Calculated properties

orthorhombic ZnSiN₂; vdW-DF2; unit cell volume (Z = 4): 176.6 Å³; volume per atom: 11.04 Å³
β-Sn₃N₄; MACE-MPA-0 (machine-learned potential); unit cell volume: 239.0 Å³; number of atoms in the cell: 14
MgCdS₂ in I4₁/amd; LDA; unit cell volume: 292.6 Å³; number of formula units Z: 4
Er₄OsBr₄ in C2/c; r2SCAN+rVV10; unit cell volume: 979.9 Å³; number of atoms in the cell: 36